compound & symmetry & method & valence band effective density of states N$_{v}$ at 300 K [cm^-3] & valence-band separation E$_{v1}$ − E$_{v2}$ within the VBM spin channel [eV] & splitting between the highest spin-up and highest spin-down valence states [eV] \\
\hline
BaSr$_{3}$Mo$_{4}$O$_{12}$ & P4/nmm, tetragonal & r2SCAN+U & 1.1e+20 & 0.00 & 0.02 \\
BiMnWO6 & Cc & r2SCAN+U & 4.5e+20 & 0.00 & 0.32 \\
K$_{2}$VBr$_{6}$ & C2/m, monoclinic & r2SCAN+U+rVV10 & 1.2e+20 & 0.00 & 0.04 \\
Sr$_{3}$NiPtO$_{6}$ & R$\bar{3}$c, rhombohedral & r2SCAN+U & 1.3e+20 & 0.06 & 0.14 \\
NaAg$_{2}$CrBr$_{6}$ & R3, rhombohedral & r2SCAN+U+rVV10 & 7.6e+20 & 0.00 & 0.03 \\
Bi$_{3}$CmO$_{6}$ & R3, rhombohedral & r²SCAN & 4.5e+19 & 0.11 & 0.07 \\
RuCrCa2O6 & C2/m & r2SCAN+U & 2.9e+20 & 0.03 & 0.12 \\
RbAg$_{2}$TiF$_{8}$ & P$\bar{1}$, triclinic & r²SCAN & 4e+20 & 0.70 & 0.24 \\
Co$_{2}$MnPaO$_{6}$ & P1, triclinic & r2SCAN+U & 3.7e+19 & 0.49 & 0.36 \\
MnBr$_{2}$F$_{8}$ & P$\bar{1}$, triclinic & r2SCAN+rVV10 & 5.9e+20 & 0.08 & 0.87 \\
KCu$_{3}$O$_{2}$(AsO$_{4}$)$_{2}$ & C2/m, monoclinic & r²SCAN & 2.4e+20 & 0.43 & 0.17 \\
LiMo3O4(PO4)3 & P-1 & r2SCAN+U & 3e+20 & 0.16 & 0.11 \\
C$_{32}$H$_{26}$CoF$_{6}$N$_{4}$O$_{6}$ & P$\bar{1}$, triclinic & r2SCAN+rVV10 & 3e+20 & 0.08 & 0.58 \\
Cs2KRuCl6 & Fm-3m & r2SCAN+rVV10 & 3.4e+20 & 0.03 & 0.36 \\
RbPdScCl$_{6}$ & P312, trigonal & r2SCAN+rVV10 & 8.2e+20 & 0.00 & 0.74 \\
Zn$_{3}$Mn$_{3}$O$_{8}$ & C2/m, monoclinic & r2SCAN+U & 3.7e+19 & 0.08 & 1.35 \\